- ZrTiVO₆ in Pca2₁, #29: r²SCAN cell volume 371.9 Å³, number of formula units Z 4
- Nb2V4O9 in Pbcn: r²SCAN+U cell volume (60 atoms) 667.8 Å³
- Y₄SbSe₃ in I4/mmm, #139: PBEsol cell volume (16 atoms) 392.5 Å³, volume per atom 24.53 Å³
- ThSiO4 in I41/amd: PET-OMat-S (machine-learned potential) cell volume 329.6 Å³, number of formula units Z 4, volume per atom 13.73 Å³
- Ca₂CuO₃ in Immm, #71: MACE-MPA-0 (machine-learned potential) cell volume 154.9 Å³, number of atoms in the cell 12
- BaPbW₂O₈ in I4̄m2, #119: r²SCAN+rVV10 cell volume 432.7 Å³, number of atoms in the cell 24
- B2 RhFe: SevenNet-l3i5 (machine-learned potential) cell volume (Z = 1) 27.49 Å³
- BaPd₂Sn₂ in C2/m, #12: r²SCAN cell volume (Z = 2) 253.5 Å³, volume per atom 25.35 Å³
- Cu₄ZrS₄ in I4̄2m, #121: MACE-MPA-0 (machine-learned potential) cell volume 336.3 Å³, number of atoms in the cell 18
- Sc₂GeTiO₇ in Cm, #8: PBE cell volume (22 atoms) 289.4 Å³
- CaIrO₃ in Cmcm, #63: PBE cell volume (20 atoms) 232.0 Å³, volume per atom 11.60 Å³
- CsNbO3 in Pm-3m: LDA cell volume 67.23 Å³, number of atoms in the cell 5
- W₂AlSi₃ in P4mm, #99: r²SCAN cell volume (Z = 1) 82.74 Å³
- cubic CaSiO3 perovskite in Pm-3m: r²SCAN+D3(BJ)-ATM cell volume (Z = 1) 45.23 Å³, volume per atom 9.046 Å³
- MgBe₂As₂ in P3̄m1, #164: LAK cell volume 80.39 Å³, number of atoms in the cell 5
- Zr₅Se₅O₃ in Cm, #8: r²SCAN cell volume 536.7 Å³, number of atoms in the cell 26
- Ca₄PdO₆ in R3̄c, #167: r²SCAN cell volume (hexagonal axes, 66 atoms) 834.2 Å³
- Ba2In2O5 in I-42m: r²SCAN cell volume (18 atoms) 313.0 Å³
- Zr₂₇O₁₁ in P321, #150: r²SCAN cell volume (Z = 1) 649.8 Å³
- ZrCu2Sn2 in I4/mmm: HSE06 cell volume 189.7 Å³, number of formula units Z 2
- Na4CsH5 in R-3m: PBEsol cell volume (hexagonal axes) 496.1 Å³, number of atoms in the cell 30
- HfIrRhNi in Pmmm, #47: mBEEF cell volume (4 atoms) 55.95 Å³
- Mg4Ir3Zn in I4/mmm: r²SCAN cell volume 241.1 Å³, number of formula units Z 2
- Al6WO12 in R-3: HSE06 cell volume (hexagonal axes) 504.4 Å³, number of atoms in the cell 57
- Se in Pbam, #55: LDA (remark: doubtful: it relaxed to a cell whose proportions differ from the given one's by over 8%) cell volume (4 atoms) 89.27 Å³
- K₂CdSiS₄ in I4̄2m, #121: PET-MAD-S 1.6 (machine-learned potential) cell volume 447.4 Å³, number of formula units Z 2
- ordered Si₀.₅Ge₂.₅C₂ in Cm, #8: PBEsol cell volume 263.4 Å³, number of atoms in the cell 20, volume per atom 13.17 Å³
- Na₂ZnGe₂S₆ in Cc, #9: HSE06 (remark: it relaxed far from the starting structure) cell volume (44 atoms) 1062 Å³
- MgZr₂SnO₆ in P2₁/c, #14: r²SCAN+rVV10 cell volume (80 atoms) 1046 Å³
- alpha-AlF₃ in R3̄c, #167: r²SCAN cell volume (hexagonal axes) 258.0 Å³, number of atoms in the cell 24
- Mg₂RhGe in P6₃/mmc, #194: r²SCAN cell volume 138.5 Å³, number of formula units Z 2, volume per atom 17.31 Å³
- NpAl₃ in Pm3̄m, #221: SevenNet-l3i5 (machine-learned potential) cell volume 77.89 Å³, number of atoms in the cell 4